MgPd2Zn (P4/mmm); LDA; volume of the conventional unit cell: 56.67 Å³; number of atoms in the cell: 4; volume per atom: 14.17 Å³
lead germanide PbGe3 (P63mc, hexagonal); PBEsol; volume of the conventional unit cell (Z = 2): 215.5 Å³; volume per atom: 26.94 Å³
neodymium palladium platinum oxide Nd2PdPtO5 (Pna21, orthorhombic); r2SCAN; volume of the conventional unit cell (Z = 4): 542.5 Å³
ScZrRhZn (P4mm); r2SCAN; volume of the conventional unit cell: 71.00 Å³; number of formula units Z: 1
HfV3Ga2C2 (P3m1); mBEEF; volume of the conventional unit cell: 101.6 Å³; number of formula units Z: 1; volume per atom: 12.70 Å³
C8H5Br2NO4 (P21/c); r²SCAN+rVV10; volume of the conventional unit cell: 955.2 Å³; number of formula units Z: 4
Sn2Pb3GeP6 (P31m, trigonal); PBE+D3(BJ); volume of the conventional unit cell: 347.7 Å³; number of formula units Z: 1
ytterbium tantalum oxide YbTaO4 (I41/amd, tetragonal); r2SCAN; volume of the conventional unit cell (Z = 4): 336.4 Å³
manganese silicide Mn7Si (Fm-3m, cubic); PBEsol (remark: doubtful); volume of the conventional unit cell: 348.5 Å³; number of formula units Z: 4
B2 ZnY (Pm-3m, cubic); r2SCAN; volume of the conventional unit cell: 45.39 Å³; number of formula units Z: 1
Ca12Te4O25 (P1, triclinic); r2SCAN; volume of the conventional unit cell (Z = 1): 571.9 Å³
α-Hf; PBEsol+U; volume of the conventional unit cell (2 atoms): 43.08 Å³; volume per atom: 21.54 Å³